First-principles data

compound & symmetry & functional & remark & result \\
\hline
Ba8W7N24Te & P1 & HSE06 & - & energy above competing phases 207 meV/atom \\
Pb15Zr16WO48 & P1 & r2SCAN & with spin-orbit coupling & energy above competing phases 130 meV/atom \\
Bi3Cu2Sb3O14 & R-3m & r2SCAN & with spin-orbit coupling & energy above competing phases 61 meV/atom \\
antimony telluride (Sb2Te3) & Pnma & r2SCAN+rVV10 & - & energy above competing phases 16 meV/atom \\
bismuth dioxide (BiO2) & C2/c & HSE06 & with spin-orbit coupling & energy above competing phases 51 meV/atom \\
cobalt germanide (Co7Ge) & Im-3m & r2SCAN & - & energy above competing phases 20 meV/atom; states at Fermi level 0.78 per eV per atom \\
calcium magnesium silicide (CaMg15Si8) & F-43m & r2SCAN & - & energy above competing phases 29 meV/atom \\
rubidium strontium beryllium hydride (Rb2SrBeH6) & P2_1 & r2SCAN & - & energy above competing phases 34 meV/atom; cohesive energy 2.53 eV/atom \\
WSb2O8 & Cmcm & r2SCAN+rVV10 & - & energy above competing phases 124 meV/atom \\
Ta-Nb-W compound TaNb2W2 & Cmcm & r2SCAN+rVV10 & with spin-orbit coupling & energy above competing phases 31 meV/atom \\
Mn-Be-Al compound MnBe6Al2 & Imm2 & r2SCAN & - & energy above competing phases -13 meV/atom; states at Fermi level 0.20 per eV per atom \\
potassium bismuth sulfide (KBi5S8) & Cm & HSE06 & with spin-orbit coupling & energy above competing phases 44 meV/atom \\